{"compound": "D022 TaAl3", "space_group": "I4/mmm", "method": "DFT (r2SCAN)", "plasma frequency [eV]": 1.88, "rms Fermi velocity [×10⁵ m/s]": 3.41, "resistivity times mean free path [×10⁻¹⁶ Ω m²]": 58.5, "lowest plasma frequency [eV]": 1.86, "highest plasma frequency [eV]": 1.92, "resistivity times mean free path along best axis [×10⁻¹⁶ Ω m²]": 50.8}
{"compound": "strontium mercury antimonide Sr3Hg2Sb4", "space_group": "C2/m", "method": "r2SCAN+rVV10", "plasma frequency [eV]": 1.23, "rms Fermi velocity [×10⁵ m/s]": 3.72, "resistivity times mean free path [×10⁻¹⁶ Ω m²]": 131, "lowest plasma frequency [eV]": 0.66, "highest plasma frequency [eV]": 1.54, "resistivity times mean free path along best axis [×10⁻¹⁶ Ω m²]": 89.5}